Calculated properties

compound & space group & system & functional & remark & result \\
\hline
tetragonal Ca3SnTe4 & P4/mmm & p-type carriers & HSE06 with spin–orbit coupling & - & peak τ-scaled power factor σS²/τ at room temperature 9.1 ×10¹⁰ W/(m K² s) \\
Au(110) on BeO(10-10) & - & - & r2SCAN+rVV10 & - & shortest interatomic distance across the interface 2.50 angstrom; interfacial dipole 0.633 eV \\
B2 HoCd & - & - & r2SCAN & - & real relative permittivity (n² − k²) at 633 nm 0.19; imaginary part of the relative permittivity at 633 nm 17 \\
BaGa2O4 & P6322 & - & r2SCAN & - & electric field gradient (EFG) Vzz at barium nuclei -15.7 ×10²¹ V/m²; ηQ(Ba) 0.00; magnitude of the Ba quadrupole coupling constant 89.4 MHz; highest pure quadrupole resonance frequency of barium 44.7 MHz; electric field gradient (EFG) Vzz at gallium nuclei 2.42 ×10²¹ V/m²; ηQ(Ga) 0.00 \\
tetragonal NiPd5Au4 & P4/mmm & - & r2SCAN & - & normalized volume derivative of the magnetic moment, (V/M)(dM/dV) 0.38; incompressibility K 172 GPa \\
orthorhombic Lu2WO6 & P212121 & substitutional fluorine impurity at the oxygen site, site at 0.09 0.84 0.03, multiplicity 4, Wyckoff letter a & r2SCAN with HSE06 band edges & further charges may be stable & PL FWHM (300 K, hole capture, initial charge 0) 0.68 eV \\
cubic Sc3MgO (110) & Pm-3m & terminated by half a plane of Sc over ScMgO & r2SCAN & - & directionally averaged tensile surface stress 0.6 N/m \\
monoclinic MgFeGe2O6 & C2/c & - & r2SCAN+U & - & C44 72.9 GPa; C55 65.6 GPa; C66 50.3 GPa; C15 21.8 GPa; C25 27.0 GPa; C35 11.0 GPa \\
rhombohedral Co2NiIrGa4 & R-3m & - & r2SCAN & - & modulus of the Co atomic spin moment with SO coupling 1.33 μB \\
chalcopyrite BeSiAs2 & - & substitutional aluminum impurity at the silicon site, at the chemical potential limit most favorable to the defect & r2SCAN with HSE06 band edges & - & formation energy with the Fermi level at midgap -0.03 eV \\
Mg3ZnO4 & P4/mmm & interstitial Zn, in the growth that favours it most & r2SCAN with HSE06 band edges & further charges may be stable & formation energy with the Fermi level at midgap 5.41 eV \\
orthorhombic ScSbTe3 & Pnma & substitutional magnesium impurity at the scandium site, at the chemical potential limit most favorable to the defect & r2SCAN+rVV10 with HSE06 band edges & - & formation energy in the +1 charge state with the Fermi level at the valence band maximum 0.98 eV; formation energy in the 0 charge state with the Fermi level at the valence band maximum 0.78 eV; formation energy in the -1 charge state with the Fermi level at the valence band maximum 0.79 eV \\
Ag2Ru2O7 & C2/c & - & r2SCAN & - & ρ 6.97 g cm⁻³; crystal binding energy relative to isolated atoms 4.22 eV atom⁻¹; electronic DOS g(EF) 0.39 per eV per atom \\
trigonal Ge5Si2C & P3m1 & - & HISS & - & lowest optical phonon frequency at Γ (imaginary shown as negative) 67.78 1/cm \\
tetragonal Zn8In & I4/mmm & - & r2SCAN & - & calculated electronic band gap 0.00 eV \\
rhombohedral Ra2SeS & R-3m & - & r2SCAN+rVV10 & - & selenium 4p occupation number per atom 5.5; occupied Se 4p band center relative to the valence band maximum -0.56 eV; sulfur 3p occupation number per atom 5.5; occupied S 3p band center relative to the valence band maximum -0.79 eV \\
cubic BaPd3S4 & Pm-3n & - & r2SCAN & - & average net Bader charge per Ba atom 1.41 e; average net Bader charge per Pd atom 0.37 e; average net Bader charge per S atom -0.63 e \\
trigonal TiW2 & P-3m1 & - & r2SCAN & - & Weiss temperature 118 K \\
monoclinic NaTl2GaBr4 & P2/m & - & r2SCAN+rVV10 & - & enthalpy of formation -1.02 eV atom⁻¹ \\
monoclinic C8H18Si2 & P21/c & - & r2SCAN+rVV10 & - & ΔE_hull 106 meV atom⁻¹; crystal binding energy relative to isolated atoms 4.20 eV atom⁻¹; ρ 1.02 g cm⁻³ \\
TlSmSe2 & R-3m & electrons & HSE06 & - & Seebeck coefficient at 600 K and a carrier concentration of 1e+18 cm⁻³ -695 μV/K; Seebeck coefficient at 600 K and a carrier concentration of 1e+19 cm⁻³ -497 μV/K; Seebeck coefficient at 600 K and a carrier concentration of 1e+20 cm⁻³ -301 μV/K; Seebeck coefficient at 600 K and a carrier concentration of 1e+21 cm⁻³ -118 μV/K \\
triclinic InGa7P2As6 & P1 & neutral arsenic vacancy (site 1 of 6), relative to the pure elements, supercell of 32 atoms & LDA & doubtful: it includes the strain energy of another functional's geometry & formation energy 2.71 eV \\
tetragonal VPd2Zn & P4/mmm & - & PBEsol & - & single-crystal elastic constant C13 151.1 GPa; single-crystal elastic constant C33 259.6 GPa; single-crystal elastic constant C44 108.8 GPa; isotropic Poisson ratio (VRH) 0.303; aggregate compressional wave velocity VP 5.541 km s⁻¹; transverse sound velocity vt of the polycrystalline aggregate 2.945 km s⁻¹ \\
tetragonal BaMnPF & P4/nmm & - & r2SCAN & - & Weiss temperature -2620 K \\
Cd4NiO5 & R-3m & - & r2SCAN+U & - & E(lowest non-FM order) − E(FM) -2 meV per magnetic atom \\
monoclinic Y5Si2O12 & C2/m & - & PBEsol & - & bulk modulus B0 175 GPa \\
tetragonal SrS2 & I4/mcm & temperature: 600 K & r2SCAN & - & percentage ratio of third-order to harmonic forces under classical thermal sampling 27; four-phonon scattering as a percentage of all scattering of heat-carrying phonons 13; coherence contribution to lattice thermal conductivity in percent 8 \\
Sr2Mg4Ag3Zn & P-4m2 & - & r2SCAN & - & electric field gradient (EFG) Vzz at strontium nuclei 1.22 ×10²¹ V/m²; ηQ(Sr) 0.28; magnitude of the Sr quadrupole coupling constant 9.02 MHz; highest pure quadrupole resonance frequency of strontium 1.49 MHz; electric field gradient (EFG) Vzz at zinc nuclei 0.62 ×10²¹ V/m²; ηQ(Zn) 0.00 \\
monoclinic Ga7BN8 & Cm & - & HSE06 & - & ε∞ 5.17; refraction index 2.27; Δn 0.030; sub-bandgap reflectance 0.151; electronic polarizability 23.5 Å³ per formula unit \\
trigonal ZnMnS2 & P3m1 & - & r2SCAN & - & effective mass of conduction electrons within the a–b plane 4.7 m_0; electron effective mass me* along the c direction 1.8 m_0 \\
rhombohedral Y6MoO12 & R-3 & substitutional carbon impurity at the oxygen site, 18f (0.03, 0.22, 0.4) & r2SCAN with HSE06 band edges & further charges may be stable & zero-phonon line energy E_ZPL for capture of a hole by the defect with charge +3 2.38 eV; E_rel (h⁺ capture at q = +3) 0.77 eV; ⟨ħω⟩ (h⁺ capture, initial q = +3) 72 meV; lower bound on the electron–phonon coupling strength (Huang–Rhys S) for hole capture at defect charge +3 10.7; classical NMP hole-capture barrier (initial charge state +3) 0.83 eV; emission peak energy for radiative hole capture in charge state +3 1.60 eV \\
Ba4In3Sn & Pmm2 & - & r2SCAN & - & C11 47.5 GPa; C12 15.9 GPa; C13 17.3 GPa; C22 46.2 GPa; C23 14.3 GPa; C33 38.8 GPa \\